Mg3Cd5S5Te3 in P3m1
functional: M06-2X
calculated energy band gap: 3.1 eV